Calculated properties

When intermetallic VMnCo4Ga2 (R3m) (ordered R3m structure with 25% unlike-atom pairs) is calculated with PET-OMat-S (machine-learned potential), the total energy minus that of the R-3m configuration in which 100% of pairs are unlike is 53.75 meV per atom.

We ran DFT (r2SCAN) on alpha-AgCuO4P and found that its average Bader charge of Ag is 0.73 e, its average Bader charge of Cu is 1.27 e, its average Bader charge of P is 3.86 e and its average Bader charge of O is -1.46 e.

When Cd2Si2SbPAs2 (C2) is calculated with DFT (r2SCAN), the volume per atom is 24.7 A^3/atom.

We ran DFT (r2SCAN) on ordered In0.5Ga1.5O3 (P-1) and found that its volume per atom is 11.4 A^3/atom.

We ran r2SCAN+rVV10 on Na2Pb3ThSe6 (C2/m) and found that its n(Se 4p) per atom summed over filled states is 4.7 and its VBM-referenced center of mass of the occupied Se 4p partial DOS is -1.99 eV.

When the Nb(110)/tetragonal zirconia-structured ZrO2(001) interface is calculated with r2SCAN+rVV10 with HSE06 band edges, the φBn is 1.14 eV.

We ran hybrid DFT (HSE06) on Si substituting for Hf in hafnium oxide (HfO2) (Pca21) and found that its E(1+/0) - E_VBM is 0.97 eV, its E_CBM - E(1+/0) is 5.11 eV, its E(0/1-) - E_VBM is 4.96 eV, its E_CBM - E(0/1-) is 1.12 eV, its E(1-/2-) - E_VBM is 5.06 eV and its E_CBM - E(1-/2-) is 1.02 eV.

When Ge3SiZr5 (P63/mcm) is calculated with DFT (r2SCAN), the unscreened free-carrier plasma energy ħω_p is 3.12 eV, the unscreened plasma energy (minimum over polarisation directions) is 2.31 eV, the lowest plasmon energy ħω_pl is 17.67 eV, the solar-weighted absorptance of an optically thick sample is 47 %, the visible transmittance T_vis at a film thickness of 10 nm is 23 % and the hyperbolic bandwidth is 0.00 eV.

When strontium gallium bromide (SrGa2Br6) (R3) is calculated with r2SCAN+rVV10, the average Bader charge of Sr is 1.61 e, the average Bader charge of Ga is 0.96 e and the average Bader charge of Br is -0.59 e.

When K substituting for Ba (12-fold site) in barium tantalum oxide (Ba2Ta2O7) (Cmcm) (1 in every 8 substituted) is calculated with MACE-MPA-0 (machine-learned potential), the substitution energy is 2.78 eV.

When platinum palladium silicide (PtPdSi2) (Fm-3m) is calculated with DFT (r2SCAN), the electronic density of states near the Fermi level (within about 0.2 eV) is 0.286 states/eV per atom and the avg. Fermi velocity vF is 9.923 10⁵ m/s.

When intermetallic Co5Ni (Cmmm) (uniaxial strain ∥ [100]: +0.8%) is calculated with DFT (r2SCAN), the longest Co bond length in the first coordination shell is 2.492 Å and the mean transverse normal strain is -0.323 %.

We ran DFT (LDA) on intermetallic Ni2AgAl (Fmmm) and found that its electronic density of states near the Fermi level (within about 0.4 eV) is 0.429 states/eV per atom.

When rhombohedral NaInS2(10-14) with a hexagonal Si3N4(10-10) overlayer is calculated with r2SCAN+rVV10 with HSE06 band edges, the band offset VBM(Si3N4) − VBM(NaInS2) is -0.648 eV and the band offset CBM(Si3N4) − CBM(NaInS2) is 2.34 eV.

We ran DFT-PBEsol on Mg2Sc2MoWO8 (C2/m) (-1.5% uniaxial strain along [010]) (remark: not the ground state) and found that its minimum optical phonon frequency ω_min at the Γ point (imaginary modes negative) is -369.2 cm^-1.

When Br2Cs2F4Zr (I4/mmm) is calculated with r2SCAN+rVV10, the formation enthalpy is -3.09 eV atom⁻¹.